r2SCAN with spin-orbit coupling, self-consistent gives Fe₄CoPd₆Pt₇ (Amm2) a self-consistent anisotropy constant K in r2SCAN of 2.50 MJ/m³ and a self-consistent anisotropy energy per magnetic atom in r2SCAN of 0.807 meV.